Computed values

Within r2SCAN meta-GGA, boron nitride (BN) [Fmm2] (at 4 GPa) is found to have an electron effective mass of 0.44 m_e. ThOsPtSi2 [P4/nmm] was studied in r2SCAN meta-GGA, where its bulk modulus equals 192 GPa.